{"compound": "Nb2Ti2C3", "space_group": "R3m", "method": "HSE06 hybrid DFT", "density of states within about 0.2 eV of the Fermi level [states/eV per atom]": 0.281}
{"compound": "Ni2SnSb", "space_group": "Pbcm", "system": "(100)-oriented surface, film 7.9 angstroms in thickness", "method": "DFT-LDA", "density of states within about 0.2 eV of the Fermi level [states/eV per atom]": 0.707}
{"compound": "Nb3TaC3", "space_group": "R3m", "method": "MS-PBEl", "density of states within about 0.2 eV of the Fermi level [states/eV per atom]": 0.378}
{"compound": "WReS3Te", "space_group": "P3m1", "method": "r2SCAN+rVV10", "density of states within about 0.2 eV of the Fermi level [states/eV per atom]": 0.379}
{"compound": "Ti4C3", "space_group": "I4/mmm", "method": "r2SCAN+D3(BJ)", "density of states within about 0.2 eV of the Fermi level [states/eV per atom]": 0.351}
{"compound": "YB6", "space_group": "Pm-3m", "system": "(110)-oriented surface, film 14.4 angstroms in thickness", "method": "HSE06 hybrid DFT", "density of states within about 0.2 eV of the Fermi level [states/eV per atom]": 0.141}
{"compound": "SrMgPd2Hg", "space_group": "I-4m2", "system": "on the lattice of SrMgPd2Zn", "method": "r2SCAN+SOC", "density of states within about 0.2 eV of the Fermi level [states/eV per atom]": 0.337}
{"compound": "HfPt5", "space_group": "Cmmm", "method": "rev-vdW-DF2", "density of states within about 0.2 eV of the Fermi level [states/eV per atom]": 0.740}
{"compound": "Pb2ZnReO6", "space_group": "I4/m", "method": "WC", "density of states within about 0.2 eV of the Fermi level [states/eV per atom]": 0.434, "spin polarisation near the Fermi level [%]": 20.53, "largest spin moment on one atom [μB]": 0.290}
{"compound": "Zr2NbCo2", "space_group": "Immm", "method": "OFR2", "density of states within about 0.2 eV of the Fermi level [states/eV per atom]": 0.916}
{"compound": "Zr2ZnAl", "space_group": "Amm2", "method": "r2SCAN meta-GGA", "density of states within about 0.2 eV of the Fermi level [states/eV per atom]": 0.959, "mean Fermi velocity [10⁵ m/s]": 3.351}
{"compound": "SrNiGa6", "space_group": "P4/mmm", "method": "HSEsol", "density of states within about 0.2 eV of the Fermi level [states/eV per atom]": 0.219}